First-principles data

| Crystal | Space group | Case | Method | Total (electronic + ionic) dielectric constant |
|---|---|---|---|---|
| hexagonal S₂W | P6₃/mmc | -0.5% biaxial strain parallel to (0001) | PBE+D3(BJ) | 11.6 |
| pyrite-type P₂Pt | Pa3̄ | - | r²SCAN | 20.0 |